Simulation summary

Compound  Space group  Method  Result
Tl3TaS4  I-43m, cubic  r2SCAN+rVV10 and r2SCAN  valence-band Fröhlich constant 3.00; polaron binding energy for holes 55 meV; polaron effective mass mp* (holes) 2.2 mₑ; mean longitudinal optical phonon energy 18 meV
Cs3SbO3  P213, cubic  r2SCAN+rVV10 and r2SCAN  valence-band Fröhlich constant 6.47; mean longitudinal optical phonon energy 28 meV
rhombohedral SbI3  R-3  r2SCAN+rVV10 and r2SCAN  valence-band Fröhlich constant 4.62; polaron binding energy for holes 89 meV; mean longitudinal optical phonon energy 18 meV
ZnPt3O6  Cmmm, orthorhombic  r2SCAN  valence-band Fröhlich constant 0.960; polaron binding energy for holes 29 meV; polaron effective mass mp* (holes) 1.1 mₑ; mean longitudinal optical phonon energy 31 meV